Calculated properties

Lu3Au3Sb4 (I-43d), temperature: 300, bands: hse06, doping: 19 / r2SCAN's bands fitted to HSE06's (with spin-orbit coupling) / HSE06+SOC band gap of the bands used (negative for band overlap) 0.90 eV